Calculated properties

cubic perovskite AgNiF<sub>3</sub> by r²SCAN+U -> average spin moment per Ni atom including induced moments 2 μ_B
ReCoSr₂O₆ (P2₁/c, no. 14) by r²SCAN+U -> average spin moment per Co atom including induced moments 3 μ_B, average spin moment per Re atom including induced moments 1 μ_B
Mg2CoWO6 (P21/c) by r²SCAN+U -> average spin moment per Co atom including induced moments 3 μ_B
calcium scandium molybdenum oxide (Ca<sub>2</sub>ScMoO<sub>6</sub>) (P2<sub>1</sub>/c) by r²SCAN+U -> average spin moment per Mo atom including induced moments 1 μ_B
La<sub>4</sub>CoAg intermetallic (C2/c) by DFT-r2SCAN -> average spin moment per Co atom including induced moments 0.68 μ_B
NiCoGeO4 (Imma) by r²SCAN+U -> average spin moment per Ni atom including induced moments 2 μ_B, average spin moment per Co atom including induced moments 3 μ_B
NiLaTeO₆ (C2, no. 5) by r²SCAN+U -> average spin moment per Ni atom including induced moments 1 μ_B
La<sub>2</sub>Fe intermetallic (Pnma) by DFT-r2SCAN -> average spin moment per Fe atom including induced moments 1.81 μ_B